| Compound | Symmetry | Case | Theory | Result |
|---|---|---|---|---|
| mercury antimonide (HgSb2) | I4_1/amd | Mössbauer signal from 121Sb nuclei | r2SCAN+rVV10 | Sb Mössbauer isomer shift with respect to InSb -2.61 mm/s; quadrupolar coupling constant at the Sb nucleus 4.93 mm/s; electric field gradient V_zz at Sb -11.2 ×10²¹ V/m²; asymmetry parameter of the electric field gradient at Sb 0.32 |
| La-In-Ag-Zn compound La6InAgZn4 | I4/mmm | - | r²SCAN | N(E) within ~0.4 eV of E_F 0.918 states/eV per atom |
| hafnium titanium nitride (Hf5TiN6) | C2/m | - | r²SCAN | shear modulus 166 GPa; Young's modulus 416 GPa; lateral contraction ratio ν 0.25; ρ 12.5 g cm⁻³; bulk modulus B 278 GPa; universal anisotropy index A^U 0.40 |
| C16H20N2 | P21/c | - | r2SCAN+rVV10 | electron effective mass m_e* at 6° from the (001) normal 1.1 m₀; electron m* (∥ b) 6.4 m₀; electron effective mass along a direction 6° from [100] 9.3 m₀ |
| Y2ZnS4 thiospinel | - | - | HSE06+SOC | thermopower of the undoped material at 900 K assuming DOS-proportional scattering -898 μV/K |
| Sc-Pt-Cu compound ScPt2Cu | Pmmm | - | r²SCAN | E_f -0.87 eV atom⁻¹ |
| Sr2Ca2As2O | I4/mmm | T = 600 K | r2SCAN+rVV10 | frequency at 50% cumulative lattice thermal conductivity 62 cm^-1; frequency at 90% cumulative lattice thermal conductivity 234 cm^-1 |
| lanthanum lithium fluoride (LaLiF4) | P4/mmm | - | HSE06 | volume 14.3 Å^3/atom |
| Ba-Sr-Zn compound BaSr2Zn4 | Immm | - | r²SCAN | reflectance at 450 nm 60 %; reflectance at 550 nm 67 %; reflectance at 633 nm 72 %; reflectance at 650 nm 72 % |
| tin zinc oxide (Sn3ZnO4) | Amm2 | (001) in-plane biaxial strain of -3%, no out-of-plane cell relaxation | LDA+U | computed lowest direct band-gap energy E_dir 1.863 eV |
| lithium uranium tin selenide (Li2USn3Se6) | C2/m | - | r2SCAN+rVV10 | electron effective mass along an axis tilted 2 degrees from [101] 5.0 m₀; electron m* (∥ b) 7.9 m₀; electron effective mass along an axis tilted 4 degrees from [10−1] 16 m₀ |
| Ti-Pd-Cu compound TiPd4Cu | C2/m | - | r²SCAN | electronic DOS at the Fermi energy 0.42 per eV per atom |
| Sr5TeSe4 | I4/mmm | at a pressure of 1 GPa | PET-MAD-S 1.6 (machine-learned potential) | volume 31.4 Å^3/atom |
| Sc16RuGa6Al9 | I4/mmm | - | r²SCAN | net magnetization 0.00 μ_B/atom |
| barium copper phosphide (Ba2Cu6P3) | P-62m | - | r²SCAN | absorptive part of the interband relative permittivity at 3 eV 8.4; absorptive part of the interband relative permittivity at 5 eV 5.0 |
| potassium sodium lithium sulfide (KNaLi2S2) | P4mm | - | PBEsol | minimum optical phonon frequency ω_min at the Γ point (imaginary modes negative) 106.9 cm^-1 |
| SrCaZnP2 | Cmc21 | - | r²SCAN | hole mass along the a-axis 0.19 m₀; b-axis hole effective mass 1.2 m₀; m_h* (∥ c) 1.3 m₀ |
| lanthanum magnesium tantalum nitride (LaMg2TaN4) | Pmn2_1 | - | r²SCAN | electric field gradient V_zz at La 9.38 ×10²¹ V/m²; asymmetry parameter of the electric field gradient at La 0.89; magnitude of e²qQ/h at the La site 46.7 MHz; highest La NQR frequency 9.17 MHz; electric field gradient V_zz at Mg 0.66 ×10²¹ V/m²; asymmetry parameter of the electric field gradient at Mg 0.54 |
| bismuth titanium oxide (Bi2TiO5) | Pnma | (101) surface, outermost layer half a plane of O, subsurface O, Ti, half a plane of O and Bi, from the bulk band edges | r²SCAN | surface EA 3.66 eV |
| silver cadmium indium sulfide (AgCdInS3) | Cm | Ag antisite on the Cd site (AgCd), optimal growth conditions for forming the defect | r2SCAN+rVV10 with HSE06 band edges | defect formation energy of the -1 charge state for E_F at the valence band edge 0.97 eV |
| Ca-Ni-Sn compound CaNi2Sn | R-3m | - | r²SCAN | second-order elastic constant C11 186 GPa; second-order elastic constant C12 84.6 GPa; second-order elastic constant C13 21.0 GPa; second-order elastic constant C33 85.3 GPa; second-order elastic constant C44 17.1 GPa; second-order elastic constant C14 -2.6 GPa |
| polar orthorhombic hafnium oxide | Pca2_1 | Y-on-Hf substitution (YHf) | r2SCAN with HSE06 band edges | ZPL of the conduction-band-to-defect transition (initial charge state 0) 5.28 eV; Franck-Condon shift d_FC for capture of an electron by a center of charge 0 1.11 eV; mean phonon energy E_ph for capture of an electron by the 0 charge state 52 meV; lower bound on the HR factor for electron capture at charge 0 21.2; classical electron capture barrier for charge state 0 3.92 eV; luminescence band maximum for radiative capture of an electron by the defect with charge 0 4.17 eV |
| lanthanum cobalt germanide (LaCoGe3) | I4mm | - | r²SCAN | absorptive part of the interband relative permittivity at 0.5 eV 45; absorptive part of the interband relative permittivity at 0.75 eV 31; absorptive part of the interband relative permittivity at 1 eV 18; absorptive part of the interband relative permittivity at 1.25 eV 39; absorptive part of the interband relative permittivity at 1.5 eV 33; absorptive part of the interband relative permittivity at 2 eV 28 |
| magnesium nickel oxide (MgNiO2) | Imma | - | Boltzmann equation in r2SCAN+U | mean fractional linewidth ⟨Γ/ω⟩ at room temperature from the r2SCAN+U phonon Boltzmann equation 1.02 % |